compound	space group	case	method	volume per atom [Å^3/atom]
In3AlN3As	Pm, #6	+2.4% equibiaxial strain in (100)	r2SCAN	17.5
Ag2GaAlO4	Pmma	-	BLYP+D3	12.0
CaB3C	P4/mbm	-	r2SCAN	9.4
C22H12Br4FeO2S16	P1, #1	-	r²SCAN+rVV10	15.6
Ba2Pd6InSn	C2/m, #12	-	r2SCAN	24.0
Cs3AuCl2	I4/mmm, #139	-	r2SCAN	44.5
ordered Cs0.5K0.5GeH3	Pm, #6	-	vdW-DF3-opt2	18.6
B6PBi3Sb2	P3m1, #156	ε_[1-100] = +0.8%, uniaxial	PBEsol	18.1